Ra2MgRuO6 [Fm-3m] / r²SCAN / modulus of the Ru atomic spin moment with SO coupling 1.04 μ_B
Li2Ta3N5 [C2/m] / r²SCAN / absorption cross section per unit volume of a small sphere in water from 400 to 700 nm 18 μm²/μm³ / absorption cross section per unit volume of a small sphere in water from 700 to 1350 nm 13 μm²/μm³